Calculations on GeSc2Se2Te2 (Imm2) with PET-OMAD-S (machine-learned potential) yield a unit cell volume (14 atoms) of 356.0 Å³.
Calculations on ordered Sn0.5Ge0.5Se (Pmc2_1) with rVV10 yield a volume of the conventional unit cell (8 atoms) of 215.4 Å³.
Calculations on cadmium zinc sulfide (CdZnS2) (R3m) with PET-OMat-S (machine-learned potential) yield a unit cell volume (hexagonal axes) of 277.1 Å³ and a number of formula units Z of 3.
Calculations on IrCo3 (Imm2) with DFT (PBEsol) yield a cell volume of 91.85 Å³ and a number of formula units Z of 2.
Calculations on intermetallic Nb3Al5 (P4/mmm) with DFT (PBE) yield a unit cell volume of 131.7 Å³ and a number of atoms in the cell of 8.
With hybrid DFT (HSE06), we obtain for Cs2Rb2Mg4Sb3As (I4mm) a volume of the unit cell of 825.1 Å³ and a number of formula units Z of 2.
Calculations on intermetallic MoPt (P4/nmm) with rSCAN yield a conventional cell volume (Z = 2) of 61.61 Å³.
Calculations on BeCN2 (R-3m) with DFT (r2SCAN) yield a unit cell volume (hexagonal axes) of 97.44 Å³ and a number of atoms in the cell of 12.
With r2SCAN+U, we obtain for lithium manganese oxide (Li12Mn2O9) (P1) a unit cell volume of 223.8 Å³ and a number of atoms in the cell of 23.
With r2SCAN+D3(BJ), we obtain for InGaSSe (Cm) a unit cell volume of 190.2 Å³ and a number of atoms in the cell of 8.
With DFT (r2SCAN), we obtain for Ba3In2(AsO4)4 (P2_1/c) a unit cell volume (Z = 2) of 751.5 Å³.
With DFT (PBEsol), we obtain for Pd5Hg4Sb (P4/mmm) a volume of the unit cell (Z = 1) of 173.1 Å³.